According to r²SCAN+rVV10 with HSE06 band edges, arsenic at the phosphorus position in AgP15 in P-1 (2i, frac. coords. 0.37 0.55 0.63, growth conditions minimizing the defect's E_form) has a formation energy with Fermi level in mid gap of 0.03 eV.
According to r²SCAN with HSE06 band edges, a lanthanum-on-strontium antisite in GaLaO5Sr2 in Fmmm (Wyckoff position 8g (0.17, 0, 0), chemical potential limit giving the lowest defect formation energy) (remark: further charges may be stable) has a formation energy with Fermi level in mid gap of -0.20 eV.
At the r²SCAN with HSE06 band edges level, lithium at the strontium position in BrCuO2Sr2 in R-3m (growth conditions most conducive to defect formation) shows a formation energy with Fermi level in mid gap of 0.80 eV.
According to r²SCAN with HSE06 band edges, C on N's site in ZnAlON in Pmc21 (in equilibrium with the phases into which the crystal would decompose) has a formation energy with Fermi level in mid gap of 4.46 eV.
At the r²SCAN with HSE06 band edges level, a missing antimony atom in PtSbTb in F-43m (growth conditions most conducive to defect formation) (remark: further charges may be stable) shows a formation energy with Fermi level in mid gap of 2.97 eV.
According to r²SCAN+rVV10 with HSE06 band edges, Zn on In's site in ZnInGeAs3 in Cm (in the growth that favours it most) has a formation energy with Fermi level in mid gap of 0.06 eV.
According to r²SCAN+rVV10 with HSE06 band edges, fluorine at the selenium position in Cd4SeTe3 in R3m (growth conditions most conducive to defect formation) has a formation energy with Fermi level in mid gap of 0.99 eV.
At the r²SCAN+rVV10 with HSE06 band edges level, an aluminum-on-tellurium antisite in copper aluminum ditelluride in I-42d (growth conditions most conducive to defect formation) (remark: further charges may be stable) shows a formation energy with Fermi level in mid gap of 3.51 eV.
At the r²SCAN with HSE06 band edges level, Al on Sn's site in cubic BaSnO3 in Pm-3m (in the growth that favours it most) shows a formation energy with Fermi level in mid gap of 1.55 eV.
At the r²SCAN with HSE06 band edges level, S on F's site in SrCuSF in P4/nmm (in the growth that favours it most) (remark: further charges may be stable) shows a formation energy with Fermi level in mid gap of 2.27 eV.
According to r²SCAN+rVV10 with HSE06 band edges, Al on Sn's site in SnS2 in R-3m (site 6c at 0 0 0.44, in the growth that favours it most) has a formation energy with Fermi level in mid gap of 0.83 eV.
At the r²SCAN with HSE06 band edges level, chlorine at the sulfur position in IrSSi in P2_1/c (growth conditions most conducive to defect formation) (remark: further charges may be stable) shows a formation energy with Fermi level in mid gap of 1.82 eV.
According to r²SCAN+rVV10 with HSE06 band edges, fluorine at the sulfur position in PaRbS3 in Pm-3m (growth conditions most conducive to defect formation) has a formation energy with Fermi level in mid gap of 0.23 eV.
According to r²SCAN with HSE06 band edges, a missing nitrogen atom in N3NbSr2 in C2/c (at (0.17, 0.34, 0.37), Wyckoff 8f, defect E_form minimized over allowed chemical potentials) (remark: further charges may be stable) has a formation energy with Fermi level in mid gap of 0.21 eV.
At the r²SCAN+rVV10 with HSE06 band edges level, nickel at the zinc position in HgSe2Zn in I-42d (growth conditions most conducive to defect formation) shows a formation energy with Fermi level in mid gap of 0.48 eV.
At the r²SCAN+rVV10 with HSE06 band edges level, F on Se's site in Mg3HgSe4 in Pmn21 (site 4b at 0.24 0.34 0.87, in the growth that favours it most) (remark: further charges may be stable) shows a formation energy with Fermi level in mid gap of 1.44 eV.
According to r²SCAN with HSE06 band edges, a missing sulfur atom in KPS4Sn in P2_1/c (Wyckoff 4e, fractional coordinates (0.13, 0.08, 0.93), defect formation energy minimized over allowed chemical potentials) (remark: further charges may be stable) has a formation energy with Fermi level in mid gap of 0.84 eV.
According to r²SCAN with HSE06 band edges, a native yttrium interstitial in yttrium aluminium monoclinic (YAM) (growth conditions most conducive to defect formation) has a formation energy with Fermi level in mid gap of -0.68 eV.
According to r²SCAN+rVV10 with HSE06 band edges, a missing arsenic atom in monoclinic arsenic triselenide in P2_1/c (Wyckoff 4e, fractional coordinates (0.11, 0.18, 0.49), defect formation energy minimized over allowed chemical potentials) (remark: further charges may be stable) has a formation energy with Fermi level in mid gap of 0.88 eV.
At the r²SCAN+rVV10 with HSE06 band edges level, arsenic at the selenium position in cinnabar-type mercury selenide (growth conditions most conducive to defect formation) (remark: further charges may be stable) shows a formation energy with Fermi level in mid gap of 0.57 eV.
According to r²SCAN+rVV10 with HSE06 band edges, chlorine at the oxygen position in C7H14N2O4 in P-1 (Wyckoff position 2i (0.37, 0.53, 0.31), chemical potentials set by the decomposition products) has a formation energy with Fermi level in mid gap of 1.45 eV.
According to r²SCAN with HSE06 band edges, a silver-on-thulium antisite in AgSe2Tm in P2_12_12_1 (growth conditions most conducive to defect formation) (remark: further charges may be stable) has a formation energy with Fermi level in mid gap of -0.29 eV.
According to r²SCAN+rVV10 with HSE06 band edges, neodymium at the calcium position in Ca5MgTe6 in C2/m (Wyckoff position 4g (0, 0.33, 0), chemical potential limit giving the lowest defect formation energy) has a formation energy with Fermi level in mid gap of -0.35 eV.
At the r²SCAN with HSE06 band edges level, fluorine at the oxygen position in Ba3Lu4O9 in R32 (at (0.01, 0.46, 0.44), Wyckoff 18f, defect E_form minimized over allowed chemical potentials) (remark: further charges may be stable; The perfect crystal gains by a distortion that a defect or a carrier set off in another calculation, so it is probably unstable at 0 K, and these numbers are for the undistorted form) shows a formation energy with Fermi level in mid gap of -0.69 eV.